According to r2SCAN, Li6Be3(BO3)4 in No. 2 has an elastic constant (C44) of 59.3 GPa, an elastic constant (C55) of 86.2 GPa, an elastic constant (C66) of 54.1 GPa, an elastic constant (C14) of -12.7 GPa, an elastic constant (C15) of 4.5 GPa and an elastic constant (C16) of 7.7 GPa.
At the r2SCAN+U level, La2MgMoO6 in P-1 shows an elastic constant (C45) of 2.2 GPa, an elastic constant (C46) of -11.8 GPa and an elastic constant (C56) of 13.8 GPa.
According to r2SCAN, In2SnMoO8 in No. 65 has an elastic constant (C11) of 445 GPa, an elastic constant (C12) of 35.9 GPa, an elastic constant (C13) of 158 GPa, an elastic constant (C22) of 279 GPa, an elastic constant (C23) of 117 GPa and an elastic constant (C33) of 392 GPa.
According to r2SCAN+rVV10, NiSiSe3 in C2/m has an elastic constant (C46) of 3.4 GPa.
At the r2SCAN level, InPF6 in No. 166 shows an elastic constant (C11) of 27.3 GPa, an elastic constant (C12) of 12.3 GPa, an elastic constant (C13) of 11.9 GPa, an elastic constant (C33) of 30.4 GPa, an elastic constant (C44) of 6.1 GPa and an elastic constant (C14) of -3.3 GPa.
According to r2SCAN+rVV10, AuSb5 in No. 12 has an elastic constant (C11) of 101 GPa, an elastic constant (C12) of 70.1 GPa, an elastic constant (C13) of 22.2 GPa, an elastic constant (C22) of 103 GPa, an elastic constant (C23) of 24.1 GPa and an elastic constant (C33) of 163 GPa.
According to r2SCAN, Mg2ZnMoN4 in I-42m has an elastic constant (C11) of 192 GPa, an elastic constant (C12) of 111 GPa, an elastic constant (C13) of 113 GPa, an elastic constant (C33) of 201 GPa, an elastic constant (C44) of 83.2 GPa and an elastic constant (C66) of 89.3 GPa.
According to r2SCAN+U, MgCrP4O12 in No. 15 has an elastic constant (C44) of 66.2 GPa, an elastic constant (C55) of 40.1 GPa, an elastic constant (C66) of 37.8 GPa, an elastic constant (C15) of 6.3 GPa, an elastic constant (C25) of -6.8 GPa and an elastic constant (C35) of -8.8 GPa.
According to r2SCAN+U+rVV10, CrTa2F12 in No. 2 has an elastic constant (C11) of 31.4 GPa, an elastic constant (C12) of 10.9 GPa, an elastic constant (C13) of 13.7 GPa, an elastic constant (C22) of 57.5 GPa, an elastic constant (C23) of 16.4 GPa and an elastic constant (C33) of 36.1 GPa.
According to r2SCAN, TaRh6Pt2 in No. 12 has an elastic constant (C46) of 0.2 GPa.
At the r2SCAN level, Ca3Zn4Si2 in No. 12 shows an elastic constant (C46) of -9.9 GPa.
According to r2SCAN, ScSi2 in I41/amd has an elastic constant (C11) of 206 GPa, an elastic constant (C12) of 74.1 GPa, an elastic constant (C13) of 57.1 GPa, an elastic constant (C33) of 103 GPa, an elastic constant (C44) of 86.0 GPa and an elastic constant (C66) of 109 GPa.
According to r2SCAN, monoclinic BIT has an elastic constant (C44) of 41.8 GPa, an elastic constant (C55) of 58.5 GPa, an elastic constant (C66) of 68.4 GPa, an elastic constant (C15) of -12.2 GPa, an elastic constant (C25) of 5.8 GPa and an elastic constant (C35) of -1.3 GPa.
According to r2SCAN+rVV10, Na6MnSe4 in No. 186 has an elastic constant (C11) of 49.0 GPa, an elastic constant (C12) of 27.0 GPa, an elastic constant (C13) of 18.2 GPa, an elastic constant (C33) of 41.1 GPa and an elastic constant (C44) of 11.8 GPa.
At the r2SCAN+rVV10 level, CdIn4I6 in P4/mnc shows an elastic constant (C11) of 26.7 GPa, an elastic constant (C12) of 12.6 GPa, an elastic constant (C13) of 14.9 GPa, an elastic constant (C33) of 30.1 GPa, an elastic constant (C44) of 13.8 GPa and an elastic constant (C66) of 13.7 GPa.
According to r2SCAN+rVV10, Ag3VSeS3 in No. 160 has an elastic constant (C11) of 40.0 GPa, an elastic constant (C12) of 19.9 GPa, an elastic constant (C13) of 22.3 GPa, an elastic constant (C33) of 28.3 GPa, an elastic constant (C44) of 13.8 GPa and an elastic constant (C14) of 6.3 GPa.